First-principles data

formula & symmetry & system & functional & remark & result & experiment \\
\hline
La₂Au₂In & P4/mbm, No. 127 & - & r²SCAN & - & formation energy relative to the convex hull 0.0 meV/atom; cohesive energy of the solid 4.32 eV atom⁻¹; DOS at the Fermi level 0.68 per eV per atom; bare electronic specific heat coefficient γ 8.05 mJ/(mol K²); volumetric mass density 9.77 g/cc; spin-orbit-corrected formation energy per atom -0.919 eV atom⁻¹ & - \\
Zr2PtAl3 & R-3m & - & r²SCAN & - & formation energy relative to the convex hull 0.0 meV/atom; cohesive energy of the solid 5.53 eV atom⁻¹; DOS at the Fermi level 0.29 per eV per atom; bare electronic specific heat coefficient γ 4.14 mJ/(mol K²); volumetric mass density 7.36 g/cc; spin-orbit-corrected formation energy per atom -0.884 eV atom⁻¹ & - \\
CuSn with Al on 4 of 10 Sn sites & - & - & r²SCAN & it fails the test of stability & relative formation volume -0.39 %; heat of formation -0.0348 eV/atom; energy above the convex hull of competing phases 0.1197 eV/atom & - \\
Zr₂Ni₂Sn & Cmmm, No. 65 & +0.75% biaxial strain parallel to (010) & PBEsol+DMFT & - & Sommerfeld parameter γ 7.895 mJ/(mol K²) & - \\
ZrVTe₄ & P2/m, No. 10 & 2D slab, 1-layer slab & PBEsol+DMFT & - & Sommerfeld parameter γ 43.716 mJ/(mol K²) & - \\
AgBiP₂S₆ & P1̄, No. 2 & - & r²SCAN+rVV10 & - & phonon contribution to the entropy (T = 50 K) 48 J/(mol K); phonon contribution to the entropy (T = 100 K) 116 J/(mol K); phonon contribution to the entropy (T = 200 K) 228 J/(mol K); phonon contribution to the entropy (T = 298 K) 310 J/(mol K); phonon contribution to the entropy (T = 600 K) 470 J/(mol K); phonon contribution to the entropy (T = 1000 K) 595 J/(mol K) & - \\
Rb₃LiPb₂F₉ & P3̄m1, No. 164 & - & r²SCAN & - & formation energy relative to the convex hull 81 meV/atom; cohesive energy of the solid 3.84 eV atom⁻¹; DOS at the Fermi level 0.28 per eV per atom; bare electronic specific heat coefficient γ 9.9 mJ/(mol K²); volumetric mass density 5.28 g/cc; spin-orbit-corrected formation energy per atom -2.636 eV atom⁻¹ & - \\
CaIr₂Al₉ & I4₁/amd, No. 141 & - & r²SCAN & - & formation energy relative to the convex hull 54 meV/atom; cohesive energy of the solid 4.62 eV atom⁻¹; DOS at the Fermi level 0.40 per eV per atom; bare electronic specific heat coefficient γ 11.3 mJ/(mol K²); volumetric mass density 5.59 g/cc; spin-orbit-corrected formation energy per atom -0.560 eV atom⁻¹ & - \\
trinickel phosphide (Ni3P) & Cmcm, No. 63 & - & r²SCAN & - & isochoric heat capacity CV at T = 50 K 14.8 J/(mol K); isochoric heat capacity CV at T = 100 K 46.0 J/(mol K); isochoric heat capacity CV at T = 200 K 77.6 J/(mol K); isochoric heat capacity CV at T = 298 K 88.4 J/(mol K); isochoric heat capacity CV at T = 600 K 96.8 J/(mol K); isochoric heat capacity CV at T = 1000 K 98.8 J/(mol K) & Ni3P (I-4): heat capacity = 87.79 J/(mol K) (298 K) \\
U₂Co₂₁B₆ & Fm3̄m, No. 225 & - & r²SCAN & - & formation energy relative to the convex hull 6 meV/atom; cohesive energy of the solid 5.26 eV atom⁻¹; DOS at the Fermi level 0.84 per eV per atom; bare electronic specific heat coefficient γ 57.1 mJ/(mol K²); volumetric mass density 10.05 g/cc; spin-orbit-corrected formation energy per atom -0.197 eV atom⁻¹ & - \\
LaMg₄ & Immm, No. 71 & - & r²SCAN & - & formation energy relative to the convex hull 69 meV/atom; cohesive energy of the solid 2.22 eV atom⁻¹; DOS at the Fermi level 0.62 per eV per atom; bare electronic specific heat coefficient γ 7.25 mJ/(mol K²); volumetric mass density 2.97 g/cc & - \\
Fe–Hf–Co–B metallic glass (67 at.% Fe, 13 at.% Hf, 10 at.% Co and 10 at.% B) & - & - & r²SCAN & a learned potential made the glass & vibrational entropy at 300 K 3.49 k_B per atom; ZPE 40.6 meV/atom & - \\
Mn₃Co & Pm3̄m, No. 221 & - & r²SCAN & doubtful & lowest zone-center optical phonon frequency (negative if imaginary) 124.1 cm⁻¹; directionally averaged linear coefficient of thermal expansion (CTE) at 300 K 9.092 ×10⁻⁶ K⁻¹; heat-capacity-weighted average of the mode Grüneisen parameters at 300 K 2.186; heat capacity Cp at 300 K 96.72 J/(mol K); entropy at 298.15 K 109.60 J/(mol K) & - \\
CaYZnGa & F-43m & - & r²SCAN & - & formation energy relative to the convex hull 53 meV/atom; cohesive energy of the solid 3.09 eV atom⁻¹; DOS at the Fermi level 0.38 per eV per atom; bare electronic specific heat coefficient γ 3.60 mJ/(mol K²); volumetric mass density 4.72 g/cc & - \\
Co₃NiRu₄ & Im3̄m, No. 229 & - & PBEsol+DMFT & - & Sommerfeld parameter γ 142.32 mJ/(mol K²) & - \\
C₆H₁₀EuN₃O₁₁P₂ & C2/c, No. 15 & - & r²SCAN+rVV10 & - & isochoric heat capacity CV at T = 50 K 79 J/(mol K); isochoric heat capacity CV at T = 100 K 168 J/(mol K); isochoric heat capacity CV at T = 200 K 280 J/(mol K); isochoric heat capacity CV at T = 298 K 373 J/(mol K); isochoric heat capacity CV at T = 600 K 564 J/(mol K); isochoric heat capacity CV at T = 1000 K 676 J/(mol K) & - \\
Mg7Ga4 & P-6m2 & - & r²SCAN & - & formation energy relative to the convex hull 12 meV/atom; cohesive energy of the solid 2.27 eV atom⁻¹; DOS at the Fermi level 0.28 per eV per atom; bare electronic specific heat coefficient γ 7.2 mJ/(mol K²); volumetric mass density 3.39 g/cc & - \\
LaRuGa & Pnma, No. 62 & - & r²SCAN & - & formation energy relative to the convex hull 44 meV/atom; cohesive energy of the solid 4.91 eV atom⁻¹; DOS at the Fermi level 0.65 per eV per atom; bare electronic specific heat coefficient γ 4.56 mJ/(mol K²); volumetric mass density 8.32 g/cc & - \\
BaMg₂Ga & Cmcm, No. 63 & - & r²SCAN & - & formation energy relative to the convex hull 20 meV/atom; cohesive energy of the solid 2.34 eV atom⁻¹; DOS at the Fermi level 0.58 per eV per atom; bare electronic specific heat coefficient γ 5.52 mJ/(mol K²); volumetric mass density 3.62 g/cc & - \\
SrCo₂Sb₂ & I4/mmm, No. 139 & (101) surface plane, 12.0 Å thick & PBEsol+DMFT & - & Sommerfeld parameter γ 51.70 mJ/(mol K²) & - \\
ScVSi & Pnma & - & r²SCAN & - & formation energy relative to the convex hull 22 meV/atom; cohesive energy of the solid 5.12 eV atom⁻¹; DOS at the Fermi level 0.05 per eV per atom; bare electronic specific heat coefficient γ 0.39 mJ/(mol K²); volumetric mass density 4.05 g/cc & - \\
Ti6C2N & P42/mnm & (001) surface, 9.2 Å film & PBEsol+DMFT & - & Sommerfeld parameter γ 30.294 mJ/(mol K²) & - \\
HfNi₅Si & P4/mmm, No. 123 & - & r²SCAN & - & formation energy relative to the convex hull 85 meV/atom; cohesive energy of the solid 5.34 eV atom⁻¹; DOS at the Fermi level 0.24 per eV per atom; bare electronic specific heat coefficient γ 3.92 mJ/(mol K²); volumetric mass density 9.56 g/cc; spin-orbit-corrected formation energy per atom -0.447 eV atom⁻¹ & - \\
Ti₂CO & I4₁/amd, No. 141 & (110) surface plane, 7.5 Å thick & PBEsol+DMFT & - & Sommerfeld parameter γ 5.172 mJ/(mol K²) & - \\